First-principles data

In5SnBi2AsTe [P1] was studied in DFT-PBEsol, where its cell volume V (10 atoms) equals 349.7 Å³.